intermetallic Cr3RuRh2 (P4/mmm, no. 123)
functional: r²SCAN
electric field gradient Vzz at Ru: 2.11 ×10²¹ V/m²
asymmetry parameter of the electric field gradient at Ru: 0.00
absolute value of eQV_zz/h at the ruthenium nucleus: 23.5 MHz
frequency of the uppermost Ru NQR line: 7.05 MHz
electric field gradient Vzz at Rh: 3.18 ×10²¹ V/m²
asymmetry parameter of the electric field gradient at Rh: 0.00

manganese cobalt gallium germanide (Mn2Co4GaGe) (R-3m, no. 166)
functional: r²SCAN+DMFT at 600 K with a fixed double counting
magnetic-ion character at the poorer band edge in DMFT, set to 0 if gapless or if a wide band determines the gap: 0.00 %

intermetallic MnAu4 (I4/m, no. 87), double counting: fixed, bands: r2scan, kelvin: 600
functional: r²SCAN+DMFT at 600 K with a fixed double counting, paramagnetic
energy gap from paramagnetic DMFT: 0.0 eV
maximum single-axis long-lived local moment of the paramagnetic phase from DMFT: 3.90 Bohr magnetons
maximum root-mean-square z component of the instantaneous local moment in DMFT: 3.99 Bohr magnetons

Cs3PS3 (R3m, no. 160), +1.5% uniaxial strain along [1-100], other dimensions held
functional: HSE
calculated band gap Eg: 3.3 eV

Ga2NAs (R3m, no. 160), at 3 GPa
functional: r²SCAN
ρab (phonon-limited, 300 K): 38.40 micro-ohm cm
c-axis electron-phonon resistivity at 300 K: 74.40 micro-ohm cm
λep: 0.230
electronic mean free path at T = 300 K: 14.81 nm

intermetallic Cs5InPb8 (R-3m, no. 166)
functional: evGW0 from r²SCAN
smallest direct gap from eigenvalue self-consistent GW0: 0.92 eV

Sc(TeO3)F (Pnna, no. 52)
functional: r²SCAN
calculated minimum direct band gap: 3.90 eV
calculated energy gap including spin-orbit interaction: 3.72 eV

lanthanum aluminum bromide (La5Al4Br4) (I4/mcm, no. 140)
functional: r²SCAN+rVV10
remark: metallic, and in good metals electrons carry most of the heat
ratio of bulk modulus to shear modulus: 1.60
longitudinal sound velocity vL: 4.26 km/s
shear-wave speed cs: 2.49 km/s
average acoustic velocity: 2.76 km/s
Debye temperature: 275 K
κ_min: 0.58 W m⁻¹ K⁻¹

Pd2AuIn2 (P4/mbm)
functional: r²SCAN
electric field gradient Vzz at Pd: 2.74 ×10²¹ V/m²
asymmetry parameter of the electric field gradient at Pd: 0.31
absolute value of eQV_zz/h at the palladium nucleus: 43.8 MHz
frequency of the uppermost Pd NQR line: 12.9 MHz
electric field gradient Vzz at In: 11.0 ×10²¹ V/m²
asymmetry parameter of the electric field gradient at In: 0.77

intermetallic HfV2 (I4/mmm, no. 139)
functional: r²SCAN
Hf 5d electron count per atom (filled states): 3.2
Hf 5d-band center vs. EF (occupied states): -1.85 eV
V 3d electron count per atom (filled states): 3.9
V 3d-band center vs. EF (occupied states): -1.62 eV

intermetallic NbRh5 (Cmmm, no. 65), +1.2% biaxial strain in the (001) plane
functional: r²SCAN
density of electronic states g(E) within roughly 0.2 eV on either side of the Fermi level: 0.787 states/eV per atom
energy difference ΔE with respect to the unstrained lattice: 5.597 meV atom⁻¹
mean biaxial stress (tension positive): 4.981 GPa

HfGe4SiN8 (R3m, no. 160)
functional: GGA-PBEsol
direction-averaged hole mass mh (harmonic mean): 0.948 mₑ
Voigt–Reuss–Hill shear modulus: 141.1 GPa
modulus of elasticity (Hill average): 349.4 GPa
elastic stiffness c11: 444.6 GPa
elastic stiffness c12: 132.3 GPa

tetragonal PbTiO3 (P4mm, no. 99), cobalt replacing titanium
functional: r²SCAN with HSE06 band edges
zero-phonon line for hole capture in charge state -2: 1.64 eV
Franck-Condon shift dFC for capture of a hole by a center of charge -2: 0.86 eV
⟨ħω⟩ (h⁺ capture, initial q = -2): 59 meV
lower-bound estimate of the Huang–Rhys parameter S for hole trapping in charge state -2: 14.6
classical barrier ΔEb for non-radiative hole capture in the -2 charge state: 0.18 eV
PL peak position for radiative hole capture by the -2 charge state: 0.78 eV

Ti2Co3Ni3 (Pmmm)
functional: r²SCAN
relative change in magnetic moment per unit volumetric strain, (dM/M)/(dV/V): 1.62
bulk modulus of elasticity: 198 GPa

intermetallic RuCuTi2 (Fm-3m, no. 225)
functional: r²SCAN
elastic stiffness c44: 80.91 GPa
Poisson's ratio (Hill): 0.380
polycrystalline longitudinal elastic wave velocity vl: 5.767 km/s
polycrystalline shear wave velocity: 2.537 km/s
θD from elastic constants: 350.4 K

Cu2BS3 (Cc, no. 9)
functional: r²SCAN
formation enthalpy: -0.4 eV per atom

hafnium zirconium oxide (HfZrO4) (Pc, no. 7), titanium–aluminum complex (Ti_Hf–Al_Zr), an ordered alloy
functional: HSE
remark: the host may rearrange around Al_Zr–Ti_Hf(+1); the host may rearrange around Al_Zr–Ti_Hf(+2)
double donor level (2+/1+) above Ev: 0.44 eV
double donor level (2+/1+) below Ec: 5.14 eV

CuNbO3 (P-1)
functional: r²SCAN
absolute value of eQV_zz/h at the niobium nucleus: 59.7 MHz
frequency of the uppermost Nb NQR line: 9.76 MHz

elpasolite Cs2NaYF6
functional: r²SCAN
electronic contribution to the dielectric constant: 2.23
ionic dielectric constant: 5.45
refractive index: 1.49
optical anisotropy Δn: 0.000
below-bandgap Fresnel reflectance: 0.039
αel: 12.8 Å³ per formula unit

Pnnm InS (010)/Cmcm SnSe (111) interface
functional: r²SCAN+rVV10 with HSE06 band edges
valence band discontinuity ΔEv (positive if higher in the film): -0.90 eV
conduction band discontinuity ΔEc (positive if higher in the film): 0.50 eV

magnesium zirconium nitride (MgZrN2) (I41/amd, no. 141), at 300 K
functional: r²SCAN
a-axis lattice thermal conductivity: 13 W m⁻¹ K⁻¹
κL,b: 13 W m⁻¹ K⁻¹
lattice thermal conductivity κl in the c direction: 10 W m⁻¹ K⁻¹

intermetallic MnNi5Pt6 (Cmmm, no. 65)
functional: r²SCAN
electric field gradient Vzz at Mn: -1.56 ×10²¹ V/m²
asymmetry parameter of the electric field gradient at Mn: 0.26
absolute value of eQV_zz/h at the manganese nucleus: 12.5 MHz
frequency of the uppermost Mn NQR line: 3.69 MHz

rubidium indium tin chloride (RbInSnCl4) (I4mm, no. 107)
functional: r²SCAN+rVV10
energy above the convex hull: 141 meV atom⁻¹
cohesive energy per atom: 3.14 eV per atom
ρ: 3.18 g/cm^3
formation enthalpy with spin-orbit coupling: -1.389 eV per atom

Sr6BiP2I3 (C2/m)
functional: r²SCAN+rVV10
energy above the convex hull: 19 meV atom⁻¹
cohesive energy per atom: 3.74 eV per atom
ρ: 4.50 g/cm^3
formation enthalpy with spin-orbit coupling: -1.586 eV per atom